DFT results

r2SCAN run on CsRb2LuI6 (space group R3) finished: conventional cell volume (hexagonal axes) = 1603 Å³, number of atoms in the cell = 30
r2SCAN run on Rb2CaO2 (space group I-42d) finished: unit cell volume = 413.8 Å³, number of atoms in the cell = 20
revPBE run on dinickel germanide (Ni2Ge) (space group P6_3/mmc) finished: cell volume V = 72.79 Å³, number of atoms in the cell = 6, volume per atom = 12.13 Å³
r²SCAN+D3(BJ) run on C8H6Se2 (space group P21/c) finished: unit-cell volume = 385.0 Å³, number of atoms in the cell = 32
PBEsol run on HfZr3S8 (space group Amm2) finished: conventional cell volume = 478.4 Å³, number of formula units Z = 2, volume per atom = 19.93 Å³
r2SCAN run on NiCuP (space group F-43m) finished: volume of the unit cell (Z = 4) = 150.2 Å³
HISS+SOC run on Co2MoSi3 (space group P-4m2) finished: unit cell volume (Z = 1) = 77.81 Å³
WC run on TaNbBi2 (space group Imm2) finished: unit cell volume = 179.9 Å³, number of atoms in the cell = 8, volume per atom = 22.49 Å³
rev-vdW-DF2 run on NaCl-type yttrium monosulfide finished: volume of the conventional unit cell = 166.5 Å³, number of formula units Z = 4
r2SCAN run on Ba2FeRuO6 (space group R-3m) finished: volume of the unit cell (hexagonal axes) = 801.0 Å³, number of atoms in the cell = 60
r2SCAN run on Y2Al3 (space group Fdd2) finished: unit cell volume (Z = 8) = 902.0 Å³, volume per atom = 22.55 Å³
r2SCAN run on Fe6Zn (space group C2/m) finished: cell volume V = 167.0 Å³, number of atoms in the cell = 14